DFT results

At the PBEsol level, Cs2PF6 (Fm-3m) shows a cell volume of 715.8 Å³ and a number of atoms in the cell of 36.

According to r2SCAN, AsPSnY (#129) has a unit cell volume (8 atoms) of 192.7 Å³.

At the MACE-MPA-0 (machine-learned potential) level, Al$_4$LaNi$_2$Sc (#38) shows a volume of the unit cell (16 atoms) of 281.0 Å³.

According to PET-MAD-S 1.6+D3(BJ) (machine-learned potential), KLiSb2F12 (R-3m) has a volume of the conventional unit cell (hexagonal axes) of 860.2 Å³ and a number of formula units Z of 3.

According to HSE12s, Cd$_3$ClI$_2$P (#6) has a volume of the unit cell of 243.0 Å³, a number of atoms in the cell of 7 and a volume per atom of 34.71 Å³.

According to PBEsol, Al$_3$CoCu (#156) has a cell volume V (5 atoms) of 68.91 Å³.

At the r2SCAN level, Fe$_3$VZr$_2$ (#166) shows a unit cell volume (hexagonal axes, Z = 3) of 276.7 Å³ and a volume per atom of 15.37 Å³.

According to HSE06, ZnWN2 (P63mc) has a unit cell volume (Z = 2) of 83.92 Å³.